DFT results

At the EAM (force field) level, B2 NiTi (Pm-3m) shows a conventional cell volume of 28.30 Å³ and a number of formula units Z of 1. At the DFT (PBEsol) level, cubic BaSnO$_3$ shows a unit cell volume (5 atoms) of 70.03 Å³. According to hybrid DFT (HSE06), Rb$_2$KIrO$_6$ (Fm$\bar{3}$m) has a volume of the unit cell (Z = 4) of 708.2 Å³. At the MS-PBEl level, ordered K$_{0.5}$Li$_{0.5}$CuBr$_2$ (I222) shows a unit cell volume of 502.4 Å³, a number of atoms in the cell of 16 and a volume per atom of 31.40 Å³. According to OFR2, MgTiIrPt (I$\bar{4}$m2) has a unit cell volume of 118.7 Å³ and a number of atoms in the cell of 8. At the PET-OMAD-S (machine-learned potential) level, Sc4AlGaN6 (C2) shows a unit-cell volume (Z = 2) of 250.0 Å³. According to DFT-LDA, RuFeSe4 (P2/m) has a cell volume V of 99.59 Å³ and a number of formula units Z of 1. At the DFT-LDA level, ordered PbSnSe$_{0.5}$S$_{0.5}$Te (Pm) shows a unit cell volume (8 atoms) of 225.0 Å³. According to SevenNet-l3i5 (machine-learned potential), In$_2$O (Pn$\bar{3}$m) has a conventional cell volume of 122.5 Å³, a number of formula units Z of 2 and a volume per atom of 20.42 Å³. According to rev-vdW-DF2, Y$_2$Ge$_2$O$_5$ (P$\bar{3}$m1) has a volume of the conventional unit cell of 132.7 Å³ and a number of atoms in the cell of 9. According to DFT (r2SCAN), Cu3Au-type ScPt$_3$ has a cell volume V of 62.96 Å³, a number of atoms in the cell of 4 and a volume per atom of 15.74 Å³. At the DFT-LDA level, hcp Sn (P6$_3$/mmc) shows a unit cell volume of 51.37 Å³ and a number of atoms in the cell of 2. At the DFT (r2SCAN) level, SrAuSi$_3$ (I4mm) shows a cell volume V of 193.9 Å³ and a number of atoms in the cell of 10. At the DFT (r2SCAN) level, Rb$_2$TeBr$_6$ (Fm$\bar{3}$m) shows a unit cell volume of 1283 Å³ and a number of atoms in the cell of 36. According to DFT (PBEsol), Sn$_3$Pb (I$\bar{4}$2d) has a unit cell volume of 449.8 Å³ and a number of atoms in the cell of 16. At the DFT (PBEsol) level, Hf$_4$CN$_3$ (Pm$\bar{3}$m) shows a conventional cell volume (Z = 1) of 92.84 Å³ and a volume per atom of 11.60 Å³. At the MACE-MPA-0 (machine-learned potential) level, Sb$_6$AlP$_4$As$_3$ (R3m) shows a unit cell volume (hexagonal axes, 42 atoms) of 1353 Å³ and a volume per atom of 32.22 Å³. At the DFT (r2SCAN) level, CoAuGa3 (P4/nmm) shows a unit-cell volume (10 atoms) of 158.6 Å³. According to MACE-MPA-0 (machine-learned potential), Nb10Ge7 (P-31m) has a volume of the unit cell of 286.9 Å³ and a number of formula units Z of 1. At the DFT (r2SCAN) level, LaNi2ThN4 (I-42m) shows a unit cell volume of 208.2 Å³, a number of formula units Z of 2 and a volume per atom of 13.01 Å³. According to HISS, Al2Si2S5O (Cm) has a unit-cell volume of 345.7 Å³ and a number of atoms in the cell of 20. At the DFT (r2SCAN) level, SmPdAl (P$\bar{6}$2m) shows a unit cell volume of 184.9 Å³ and a number of formula units Z of 3. At the hybrid DFT (HSE06) level, BiOF (R$\bar{3}$m) shows a unit-cell volume (hexagonal axes, 18 atoms) of 280.6 Å³. According to DFT (r2SCAN), ThFe2SiC (Cmcm) has a unit-cell volume of 297.6 Å³ and a number of atoms in the cell of 20.